Calculated properties

We ran MACE-MPA-0 (machine-learned potential) on Bi₂BaO₆ [P3̄1m] and found that its volume per atom is 19 Å³ per atom.
We ran PET-OMat-S (machine-learned potential) on Ni₃PtFe₂Mn₂ [C2/m] and found that its volume per atom is 12 Å³ per atom.